| Crystal | Space group | Method | Result |
|---|---|---|---|
| α-CsSnI3 | Pm-3m | DFT-PBE | unit cell volume (5 atoms) 250.6 Å³ |
| monoclinic TaNbMoSi6 | P2 | AM05 | unit cell volume 125.1 Å³; number of formula units Z 1; volume per atom 13.90 Å³ |
| monoclinic C16H6S6 | P21/c | r2SCAN+rVV10 | unit cell volume (56 atoms) 709.0 Å³ |
| tetragonal Tl2BrI | P4/mmm | DFT-PBEsol | unit cell volume 153.4 Å³; number of formula units Z 1 |
| rhombohedral Yb2MgRuO6 | R-3 | DFT-r2SCAN | unit cell volume (hexagonal axes) 345.0 Å³; number of formula units Z 3; volume per atom 11.50 Å³ |
| tetragonal Nb2Co | I4/mcm | optB88-vdW | unit cell volume 187.0 Å³; number of atoms in the cell 12 |
| Al2B4N5As | R3 | DFT-PBEsol | unit cell volume (hexagonal axes) 326.0 Å³; number of atoms in the cell 36 |
| rhombohedral CS14 | R-3m | r2SCAN+rVV10 | unit cell volume (hexagonal axes) 1141 Å³; number of formula units Z 3 |
| HfIr2 | Fd-3m | DFT (LDA) | unit cell volume (24 atoms) 384.0 Å³ |
| trigonal TaCrSiC3 | P3m1 | HISS | unit cell volume 71.89 Å³; number of atoms in the cell 6 |
| Nb4AlSnC2 | P-6m2 | DFT-r2SCAN | unit cell volume 121.6 Å³; number of atoms in the cell 8; volume per atom 15.20 Å³ |
| Y2RuFe3 | P63/mmc | DFT-PBEsol | unit cell volume (12 atoms) 187.6 Å³ |
| tetragonal Ag2CoAl | P4/mmm | EAM (force field) | unit cell volume 61.89 Å³; number of atoms in the cell 4 |
| rhombohedral K2NpTa3O12 | R-3m | DFT-r2SCAN | unit cell volume (hexagonal axes, Z = 3) 884.5 Å³; volume per atom 16.38 Å³ |
| rutile SnO2 | P42/mnm | PBE+D3(BJ) | unit cell volume 73.74 Å³; number of atoms in the cell 6 |
| SrBeSbH | P3m1 | DFT-r2SCAN | unit cell volume (Z = 1) 76.80 Å³ |
| tetragonal TaZnTl2 | P4/mmm | MACE-MPA-0 (machine-learned potential) | unit cell volume 79.54 Å³; number of formula units Z 1; volume per atom 19.89 Å³ |
| tetragonal Nb5VIn2 | I4/mmm | WC | unit cell volume (16 atoms) 285.4 Å³ |
| monoclinic Cr3O2 | C2/m | r2SCAN+U | unit cell volume 123.4 Å³; number of atoms in the cell 10; volume per atom 12.34 Å³ |
| monoclinic YScN2 | C2/m | SevenNet-0 (machine-learned potential) | unit cell volume (Z = 4) 211.4 Å³ |
| cubic Ca6Bi2O | Fm-3m | DFT-PBEsol | unit cell volume (36 atoms) 960.8 Å³ |
| 1T-VS2 | - | DFT (LDA) | unit cell volume (Z = 1) 46.52 Å³ |
| monoclinic Mg2TiSiO6 | Cm | WC | unit cell volume 198.6 Å³; number of formula units Z 2 |
| orthorhombic FrNa2P | Pmmn | PET-MAD-S 1.6 (machine-learned potential) | unit cell volume 257.8 Å³; number of atoms in the cell 8 |